Calculated properties

- Sn$_2$VBaF$_8$(010) surface (P-1, No. 2), film thickness 16.5 Å: r²SCAN+D3(BJ)-ATM largest spin moment on one atom 2.405 μB
- non-crystalline arsenic-selenium (16 at.% As and 84 at.% Se): r²SCAN+rVV10 (remark: a learned potential made the glass) density 4.294 g/cm³, Young's modulus 13.539 GPa, mean bond length 2.389 Å
- MgCaSrP$_2$ (Cmc2$_1$, No. 36): r²SCAN+rVV10 shifted to the HSE06 gap computed onset above band gap 0.51 eV, onset of direct absorption at 10 per μm 2.94 eV, direct absorption at 589 nm 0.59 per μm, efficiency of an ideal solar cell 0.5 μm thick by direct absorption 14.0 %
- TcLi$_8$O$_6$ (R-3, No. 148): DFT-r2SCAN energy above hull 0.0 meV/atom, cohesive energy 4.39 eV/atom, density 3.29 g/cm³
- ordered ScMg$_{0.75}$Zn$_{0.25}$ (P4/mmm, No. 123): DFT-r2SCAN (remark: metallic, and in good metals electrons carry most of the heat) bulk over shear modulus 1.79, longitudinal sound speed 5.74 km/s, transverse sound speed 3.25 km/s, mean sound speed 3.61 km/s, Debye temperature 384 K, minimum lattice thermal conductivity 0.87 W/(m K)
- HgAg$_2$SeBr$_2$ (Cmc2$_1$, No. 36): r²SCAN+rVV10 nearest neighbours (Hg–Se) 2.50 Å, nearest neighbours (Ag–Se) 2.66 Å, nearest neighbours (Ag–Br) 2.69 Å
- GaInPtCa (C2/m, No. 12): DFT-r2SCAN nearest neighbours (Pt–Ga) 2.59 Å, nearest neighbours (Pt–In) 2.80 Å, nearest neighbours (Ca–Pt) 2.94 Å
- pyrochlore In$_2$Pt$_2$O$_7$, p-type transport: HSE06+SOC Seebeck coefficient at 300 K (doping 1e+18 per cm³) 583 μV/K, Seebeck coefficient at 300 K (doping 1e+19 per cm³) 386 μV/K, Seebeck coefficient at 300 K (doping 1e+20 per cm³) 200 μV/K, Seebeck coefficient at 300 K (doping 1e+21 per cm³) 74 μV/K
- InLa$_2$CaO (P4/mmm, No. 123): r²SCAN+rVV10 field gradient Vzz (Ca) -2.08 ×10²¹ V/m², field gradient's asymmetry (Ca) 0.00, quadrupole coupling size (Ca) 2.05 MHz, highest NQR line (Ca) 0.439 MHz, field gradient Vzz (La) -8.25 ×10²¹ V/m², field gradient's asymmetry (La) 0.20
- L12 Ni$_3$Fe (Pm-3m, No. 221): AM05 bulk modulus 225 GPa
- cubic La(111) on PdCoO$_2$(0001): r²SCAN+rVV10 work of separation 5.48 J/m², shortest distance across 2.25 Å, contact potential -4.51 eV
- baryte (barium sulphate): BLYP (remark: from a calculation that gave no moduli) elastic constant C11 75.6 GPa, elastic constant C12 36.4 GPa, elastic constant C13 32.8 GPa, elastic constant C33 86.2 GPa, elastic constant C44 -3.3 GPa, elastic constant C66 13.9 GPa